DFT results

VSnCa2O6 in No. 14, at a temperature of 300 K | r2SCAN+U | median mean free path of heat-carrying phonons 31 nm | median vg of heat-carrying phonons 3.8 km/s | median heat-carrier lifetime 7.8 ps
Ga3AuPt4Ba2 in No. 115 | DFT-r2SCAN | DOS at EF with SOC 0.43 per eV per atom
GeV4Se4S4 in F-43m | DFT-r2SCAN | shear modulus 37.9 GPa | Young's modulus 91.6 GPa | Poisson coefficient 0.21 | calculated density 4.58 g/cm³ | bulk modulus of elasticity 52.7 GPa | Ranganathan–Ostoja-Starzewski anisotropy index 0.21
GaInSeS2 in No. 160 | r2SCAN+rVV10 | formation energy from the elements -0.73 eV atom⁻¹
URaRbO4 in No. 107 | r2SCAN+U | energy above the convex hull 0.0 meV/atom | calculated density 7.55 g/cm³
C7H9NO2S in No. 1 | HISS | calculated direct band gap 5.495 eV | hole effective mass mh* harmonically averaged over directions 2.495 m₀
MnIr3 in P4/mmm, +2.25% biaxial strain in the (110) plane | WC (remark: not the ground state) | electronic DOS in a window of about ±0.4 eV centered on the Fermi energy 1.037 states/eV per atom | largest atomic spin magnetic moment 2.534 μB
HZO in No. 7, Ga–F defect pair (Ga_{Hf}–F_{O}), ordered alloy | DFT-r2SCAN | (+/0) CTL above the VBM 0.03 eV
vanadium pentoxide in No. 62, negative charge carriers (e⁻) | HSE06+SOC | peak thermoelectric power factor per relaxation time at 300 K 10 ×10¹⁰ W/(m K² s) | peak thermoelectric power factor per relaxation time at 600 K 17 ×10¹⁰ W/(m K² s) | peak thermoelectric power factor per relaxation time at 900 K 19 ×10¹⁰ W/(m K² s)
M-type holmium tantalate, H interstitial defect, optimal growth conditions for forming the defect | r2SCAN with HSE06 band edges | defect formation energy at the valence band maximum (q = +1) -1.92 eV | defect formation energy at the valence band maximum (q = -1) 6.15 eV
Al2IrFe in No. 123 | DFT-r2SCAN | mean atomic spin moment of iron including its induced spin density 1.99 μB
VYO3 in No. 74 | r2SCAN+U shifted to the HSE06 gap | RI (long-wavelength limit) 2.21 | optical permittivity ε_opt 4.87 | refractive index at 589 nm 2.35 | birefringence in the long-wavelength limit 0.245 | Δn(589 nm) 0.400 | energy at which direct absorption first reaches 1 per micrometre 2.74 eV